DFT results

HSE gives non-crystalline Ge–Si–As–Se (6 at.% Ge, 8 at.% Si, 39 at.% As and 47 at.% Se) (remark: a learned potential made the glass) a calculated band gap (tail states excluded) of 2.192 eV.
HSE gives non-crystalline As–Te–Se (22 at.% As, 37.4 at.% Te and 40.6 at.% Se) (remark: a learned potential made the glass) a calculated band gap (tail states excluded) of 1.658 eV.